First-principles data

monoclinic BaMg2S3 (Cc, #9) was studied in r2SCAN, where its unit-cell volume (24 atoms) equals 614.4 Å³. orthorhombic ScFe6Ga6 (Immm, #71) was studied in r2SCAN, where its unit-cell volume (26 atoms) equals 359.8 Å³ and its volume per atom equals 13.84 Å³. Within PBEsol, monoclinic Zr2Sn2S7Se (Cm, #8) is found to have a volume of the unit cell of 561.4 Å³ and a number of atoms in the cell of 24. Ti2Au (I4/mmm) was studied in EAM (force field) (remark: doubtful: it relaxed to a cell whose proportions differ from the given one's by over 8%), where its cell volume V (6 atoms) equals 108.0 Å³. Within PET-OMat-S (machine-learned potential), orthorhombic Hf3NbN4 (Fmmm, #69) is found to have a cell volume V (64 atoms) of 737.4 Å³ and a volume per atom of 11.52 Å³. Zr2SiGeO8 (I-4) was studied in PBEsol, where its unit cell volume (24 atoms) equals 242.5 Å³ and its volume per atom equals 10.10 Å³. Within PBEsol, tetragonal CoNi2Ga (P4/mmm, #123) is found to have a conventional cell volume of 44.07 Å³, a number of formula units Z of 1 and a volume per atom of 11.02 Å³. Within r2SCAN, YZr3Fe8 (R3m) is found to have a unit cell volume (hexagonal axes) of 551.2 Å³ and a number of formula units Z of 3. triclinic NaSrP3O9·3H2O (P-1, #2) was studied in r2SCAN0, where its volume of the conventional unit cell (46 atoms) equals 504.2 Å³ and its volume per atom equals 10.96 Å³. Within r2SCAN+rVV10, triclinic VSeS3 (P-1, #2) is found to have a volume of the conventional unit cell (10 atoms) of 212.8 Å³ and a volume per atom of 21.28 Å³. monoclinic Ti2V4MoWGe4 (Cm, #8) was studied in r2SCAN, where its conventional cell volume equals 358.5 Å³ and its number of formula units Z equals 2. triclinic Cu3AgPb2Te6 (P1, #1) was studied in HSE06, where its cell volume V (12 atoms) equals 372.1 Å³ and its volume per atom equals 31.01 Å³. tetragonal CrCoCuIn (P4/nmm, #129) was studied in PBEsol, where its cell volume equals 108.0 Å³ and its number of formula units Z equals 2. Within PET-OMat-S (machine-learned potential), orthorhombic GaAlPBi (Ima2, #46) is found to have a unit cell volume (32 atoms) of 854.0 Å³ and a volume per atom of 26.69 Å³. Within PBE, trigonal Cd2Hg2S3Te (P3m1, #156) is found to have a cell volume of 231.6 Å³, a number of formula units Z of 1 and a volume per atom of 28.94 Å³. tetragonal V3Mn2Fe (P4/mmm, #123) was studied in r2SCAN (remark: doubtful), where its cell volume V (Z = 1) equals 79.60 Å³. C15 ZrZn2 (Fd-3m, #227) was studied in PBE, where its cell volume equals 405.5 Å³, its number of atoms in the cell equals 24 and its volume per atom equals 16.89 Å³. Within PBEsol, trigonal Tl2PuCl6 (P-3m1, #164) is found to have a volume of the conventional unit cell of 256.6 Å³, a number of atoms in the cell of 9 and a volume per atom of 28.51 Å³. Within PET-OMat-S (machine-learned potential), hexagonal Mn2SbCd (P-6m2, #187) is found to have a cell volume V (4 atoms) of 83.90 Å³ and a volume per atom of 20.98 Å³. Within PET-MAD-S 1.6 (machine-learned potential), rhombohedral MgSn2P2 (R-3m, #166) is found to have a volume of the conventional unit cell (hexagonal axes, Z = 3) of 338.4 Å³. Within PBEsol, tetragonal MoZrTiN3 (I4mm, #107) is found to have a unit cell volume (12 atoms) of 124.8 Å³. monoclinic In2AlGaSb4 (Pm, #6) was studied in PET-OMAD-S (machine-learned potential), where its volume of the conventional unit cell equals 252.5 Å³, its number of formula units Z equals 1 and its volume per atom equals 31.56 Å³. tetragonal Sc3AuIn2 (P4/mmm, #123) was studied in N12, where its volume of the unit cell (Z = 1) equals 125.5 Å³. Within PBEsol, L12 Fe3Pt (Pm-3m) is found to have a volume of the conventional unit cell (Z = 1) of 49.54 Å³.